- Ba8SrMg4H (I4/m): r2SCAN meta-GGA average QTAIM atomic volume of Ba 42.3 Å³, average QTAIM atomic volume of Sr 29.1 Å³, average QTAIM atomic volume of Mg 62.2 Å³, average QTAIM atomic volume of H 17.1 Å³
- Ga2SbP (I-42d), (110) surface, ending in Ga over SbP: r2SCAN meta-GGA onset of empty surface states below the bulk CB edge 0.28 eV, isotropic surface stress f (tensile positive) 0.4 N/m
- LiBi3O4Br2 (No. 38): r2SCAN meta-GGA elastic constant C44 15.3 GPa, elastic constant C55 13.2 GPa, elastic constant C66 22.7 GPa
- interface of InGaAs (In fraction 0.0625) with InAlP (In fraction 0.1875), (001) orientation, at the in-plane lattice constant of GaAs: HSE06 + SOC electron barrier from In0.0625Ga0.9375As into In0.1875Al0.8125P -0.0508 eV, hole barrier from In0.0625Ga0.9375As into In0.1875Al0.8125P 0.898 eV, calculated band gap Eg of In0.0625Ga0.9375As 1.19 eV, calculated band gap Eg of In0.1875Al0.8125P 2.04 eV